With PBE, we obtain for wurtzite-derived Zn3WN4 a total magnetic moment per formula unit of 0.00 μB.
Calculations on NbZnGa2 in P4/mmm with r²SCAN yield a total magnetic moment per formula unit of 0.00 μB.
Calculations on Zr2SBr2 in P63/mmc with r2SCAN+D4 yield a net magnetic moment of 0.00 μB per formula unit.
With PBEsol, we obtain for TiVWFe5Co4 in P1 (remark: another spin order may be lower) a total spin moment of 4.58 μB/formula unit.
With r2SCAN+rVV10, we obtain for In2HfO3 in Pnma a net magnetic moment of 0.00 μB per formula unit.
With r²SCAN, we obtain for BaSr2Ca6 in P-6m2 a magnetic moment of 0.00 μB per formula unit.
With r²SCAN, we obtain for CaMgNi4H4 in Pmn21 a net magnetic moment of 0.00 μB per formula unit.
Calculations on K4CuNi3F12 in Im-3m with r2SCAN+U yield a net magnetisation of 1.0 μB per formula unit.
With r2SCAN+rVV10, we obtain for Ag4Hg3Sn2Se9 in Cm a total spin moment of 0.00 μB/formula unit.
Calculations on Ti16Cu11P16S8 in P-3m1 with r²SCAN yield a net magnetic moment per f.u. of 0.00 Bohr magnetons.
With HISS, we obtain for ThCr2Si2-type TbIr2Si2 (remark: other calculations of this phase find no net moment) a net magnetic moment of 6.11 μB/formula unit.
With r2SCAN+rVV10, we obtain for CuVMoO6 in Cm a magnetic moment of 0.00 μB/formula unit.